Simulation summary

- Al₃FeTi₃Ge₂ [P6̄2m]: r²SCAN magnetic moment per formula unit 0.00 μB
- Ga₂Ni₃V [P4/mmm]: r²SCAN net moment 0.00 μB/formula unit
- RhNiMnTa [I4̄m2]: DFT-LDA total spin moment 0.00 μB per formula unit
- eta-Sn₄Au [Ccce]: r²SCAN net moment per formula unit 0.00 μB
- MnFe2Co [P2/m]: DFT-LDA (remark: another spin order may be lower) magnetic moment 7.44 μB/formula unit
- KYTe₂O₆ [Pnma]: r²SCAN total magnetization 0.00 μB per formula unit
- C₅N₄Cl₈ [P4̄]: r2SCAN+rVV10 total magnetic moment per formula unit 0.00 μB
- Pd₃V [Fmmm]: mBEEF (remark: another spin order may be lower) net moment 1.57 μB/formula unit